Calculated properties

LDA predicts that Pb2CdMgP4 (I-4) has a cell volume V of 408.3 Å³ and a number of formula units Z of 2. MACE-MPA-0 (machine-learned potential) gives GaIrO4 (I4_1md) a cell volume V of 257.1 Å³ and a number of atoms in the cell of 24. r2SCAN predicts that L12 Pt3Er has a cell volume V (Z = 1) of 67.32 Å³. PBE gives K4SeS (P4/mmm) a cell volume V (6 atoms) of 220.3 Å³ and a volume per atom of 36.72 Å³. MACE-MPA-0 (machine-learned potential) predicts that InGa2C2 (I4/mmm) has a cell volume V of 137.4 Å³ and a number of atoms in the cell of 10. r2SCAN predicts that InTh (Cmcm) has a cell volume V of 485.3 Å³ and a number of atoms in the cell of 16. r2SCAN predicts that LaScB2O6 (R-3) has a cell volume V (hexagonal axes) of 354.6 Å³ and a number of formula units Z of 3. PBE predicts that ilmenite cadmium metastannate has a cell volume V (hexagonal axes) of 414.0 Å³ and a number of formula units Z of 6. r2SCAN+U gives FeMnNaO4 (Pc) a cell volume V of 168.4 Å³, a number of atoms in the cell of 14 and a volume per atom of 12.03 Å³. r2SCAN gives ThLi2Ge2 (P4/nmm) a cell volume V of 187.7 Å³ and a number of atoms in the cell of 10. PBE+U predicts that FeVO3 (R-3) has a cell volume V (hexagonal axes) of 317.1 Å³ and a number of atoms in the cell of 30. r2SCAN predicts that A-site-ordered perovskite Ru4Cu3NaO12 has a cell volume V of 402.0 Å³ and a number of atoms in the cell of 40. r2SCAN predicts that Ge15VTe8Se8 (P1) has a cell volume V (Z = 1) of 818.9 Å³ and a volume per atom of 25.59 Å³. HSE06+D3(BJ) predicts that PtTiS2Se2 (P3m1) has a cell volume V (6 atoms) of 115.4 Å³ and a volume per atom of 19.24 Å³. PBEsol gives CeSi2 (I41/amd) a cell volume V (Z = 4) of 230.3 Å³ and a volume per atom of 19.19 Å³. r2SCAN gives SnTi2CaO6 (P2_1/m) a cell volume V of 232.2 Å³, a number of atoms in the cell of 20 and a volume per atom of 11.61 Å³.